First-principles data

We ran r2SCAN on SrMn3HfN5 [Cmc2_1, no. 36] and found that its cell volume V (40 atoms) is 500.4 Å³. We ran PBEsol on Cs2GeF2Cl4 [I4/mmm, no. 139] and found that its cell volume V is 497.7 Å³, its number of formula units Z is 2 and its volume per atom is 27.65 Å³. When LuAgP2 [P4/nmm, no. 129] is calculated with r2SCAN, the cell volume V is 143.8 Å³ and the number of atoms in the cell is 8. When RuNbN [P3m1, no. 156] is calculated with PBE, the cell volume V is 38.80 Å³ and the number of formula units Z is 1.